Co2NiIrAl4 (R-3m), Vac_Co[0] center, Co-rich; r²SCAN; unrelaxed formation energy E_f: 0.96 eV; change in net magnetic moment: 1.9 μ_B
ScMnAl (Imma), Vac_Al[0] center, Al-rich; r²SCAN; unrelaxed formation energy E_f: 2.63 eV; change in net magnetic moment: 0.0 μ_B
La5Si3O13 (P6_3/m), Vac_O[0] center, site 6h at 0.53 0.12 0.25, O-rich; r²SCAN (remark: Another defect let the crystal relax to a form that is 13 meV per atom lower, so the crystal is unstable at 0 K); unrelaxed formation energy E_f: 6.22 eV
SrYSi4N7 (P6_3mc), Vac_Sr[0] center, Sr-rich; r²SCAN; unrelaxed formation energy E_f: 7.78 eV; change in net magnetic moment: 0.0 μ_B
V3PN (Cmcm), Va_N[0] center, N-rich; r²SCAN; unrelaxed formation energy E_f: 2.81 eV
Zr3Ge (P4_2/n), Vac_Ge[0] center, Ge-rich; r²SCAN; unrelaxed formation energy E_f: 4.20 eV
Ag3Ga2AlSe6 (I-4), Vac_Ga[0] center, site 2d at 0 0.5 0.75, Ga-rich; r²SCAN; unrelaxed formation energy E_f: 4.36 eV; change in net magnetic moment: 1 μ_B
Ti2Pd3 (Cmcm), Vac_Pd[0] center, site 8g at 0.19 0.72 0.25, Pd-rich; r²SCAN; unrelaxed formation energy E_f: 2.21 eV; change in net magnetic moment: 0.0 μ_B